Computed values

1. CaPb2Br2Cl4 (No. 8): LDA (remark: doubtful: it includes the strain energy of another functional's geometry) enthalpy of mixing ΔH_mix from the C2/m end members CaPb2Br6 and CaPb2Cl6 -0.079 meV atom⁻¹
2. BaFe3(PO4)3 (No. 74): r²SCAN+U r.m.s. amplitude of vibration of barium parallel to the a axis at 298 K 0.088 Å, root mean square displacement (RMSD) of Ba along the crystallographic b axis at 298 K 0.109 Å, rms vibrational amplitude of barium in the c direction at 298 K 0.069 Å, r.m.s. amplitude of vibration of iron parallel to the a axis at 298 K 0.072 Å, root mean square displacement (RMSD) of Fe along the crystallographic b axis at 298 K 0.072 Å, rms vibrational amplitude of iron in the c direction at 298 K 0.082 Å
3. Nb6VSn (Cmmm): r2SCAN Nb 4d partial density of states at the Fermi level per eV per Nb atom 0.75, V 3d partial density of states at the Fermi level per eV per V atom 1.17, Sn 5s partial density of states at the Fermi level per eV per Sn atom 0.042, Sn 5p partial density of states at the Fermi level per eV per Sn atom 0.19
4. In5P4Sb (Imm2), (100) surface, 8.5 Å film: sX-LDA calculated E_gap 1.44 eV
5. TlUBr6 (No. 9): r²SCAN+rVV10 average net Bader charge per Tl atom 0.73 e, average net Bader charge per U atom 2.26 e, average net Bader charge per Br atom -0.50 e
6. La3In7 (Cmmm): r2SCAN calculated E_gap 0.00 eV
7. La2Y3Pd2 (No. 12), (001) facet, top layer Y, then Pd: r2SCAN work function Φ 3.04 eV
8. FePd6AlB (P4), (001) surface: r2SCAN surface energy per unit area 1.66 J m⁻²
9. C18H10N2O (No. 2): r²SCAN+rVV10 C 2p electron count per atom (filled states) 2.7, band center ε_2p − E_VBM of occupied C states -5.02 eV, H 1s electron count per atom (filled states) 0.7, band center ε_1s − E_VBM of occupied H states -5.93 eV, O 2p electron count per atom (filled states) 3.8, band center ε_2p − E_VBM of occupied O states -5.90 eV
10. NaMnFeS3 (No. 11): r2SCAN unscreened plasma frequency 1.53 eV, root mean square (RMS) electron velocity on the Fermi surface 3.06 ×10⁵ m/s, product of resistivity and mean free path 64.7 ×10⁻¹⁶ Ω m², smallest principal plasma frequency 0.24 eV, largest principal value of ω_p 2.57 eV, product of resistivity and electron mean free path along the most favourable axis 23.0 ×10⁻¹⁶ Ω m²
11. Sc2RhNi (No. 123): PBEsol average volume per atom 15.7 Å³/atom
12. C11H9F3N2O3 (P-1): r²SCAN+rVV10 N 2p electron count per atom (filled states) 2.8, band center ε_2p − E_VBM of occupied N states -4.40 eV, F 2p electron count per atom (filled states) 5.2, band center ε_2p − E_VBM of occupied F states -5.60 eV
13. Li2CdBr4 (P-42m): PBEsol+U+D3(BJ)-ATM elastic constant C13 17.02 GPa, elastic constant C33 23.64 GPa, elastic constant C44 10.74 GPa, ν_VRH 0.348, aggregate compressional wave velocity V_P 2.586 km/s, polycrystalline transverse sound velocity 1.250 km/s
14. ScMgFe4 (No. 216): r2SCAN bulk elastic modulus 105 GPa
15. Hf4MoC3N2 (R-3m): r2SCAN worst-axis resistivity scaling figure of merit ρ_0 × λ 77.4 ×10⁻¹⁶ Ω m²
16. Mg2SiSe4 (I-42m): r²SCAN+rVV10 and r²SCAN longitudinal piezoelectric e constant maximised over direction 0.25 C/m², longitudinal d_max 7.5 pC/N, highest shear-mode piezoelectric charge coefficient 22.8 pC/N, magnitude of d_h 0.0 pC/N, piezoelectric voltage constant g_33 maximized over crystal orientation 114 mV m/N, largest squared electromechanical coupling coefficient for thickness vibration 1.7 %
17. K4SnO4 (No. 2), F_O defect, 2i position, fractional coordinates 0.03, 0.8, 0.88: r²SCAN with HSE06 band edges (remark: further charges may be stable) (+/-) defect level above the top of the valence band 3.16 eV, (+/-) defect level below the bottom of the conduction band 0.85 eV
18. CoPd8Zn2 (No. 12): r2SCAN average volume per atom 14.4 Å³/atom
19. Ra2MgUO6 (No. 225): r²SCAN shifted to the HSE06 gap+SOC zero-frequency electronic refractive index 2.00, ε_∞ 4.00, 589 nm refractive index 2.04, Abbe number (ν_d) 33, absorption threshold for vertical transitions at α = 1 μm⁻¹ 3.83 eV, calculated absorption onset energy minus bandgap 0.31 eV
20. Sc9In3O2 (No. 164): r2SCAN elastic tensor component C11 170 GPa, elastic tensor component C12 51.4 GPa, elastic tensor component C13 42.5 GPa, elastic tensor component C33 183 GPa, elastic tensor component C44 49.8 GPa, elastic tensor component C14 -13.4 GPa
21. Y2O2(CN2) (P-3m1): r2SCAN Y RMS displacement per axis at 298 K 0.069 Å, C RMS displacement per axis at 298 K 0.084 Å, O RMS displacement per axis at 298 K 0.079 Å, N RMS displacement per axis at 298 K 0.100 Å
22. LaCr4C4 (No. 87): r2SCAN rigidity modulus 93.2 GPa, tensile modulus 238 GPa, Poisson's ratio ν 0.28, ρ_calc 6.31 g/cm3, K 175 GPa, universal anisotropy index A^U 0.47
23. Ba2GaSi (P21/m): r2SCAN mean Bader atomic volume of barium 32.4 Å^3, mean Bader atomic volume of gallium 33.4 Å^3, mean Bader atomic volume of silicon 36.9 Å^3
24. Zr2FeIr3 (No. 166): r2SCAN bulk elastic modulus 228 GPa